DFT results

Au2Tm [No. 139] | AM05 | volume of the conventional unit cell (Z = 2) 116.8 Å³ | volume per atom 19.46 Å³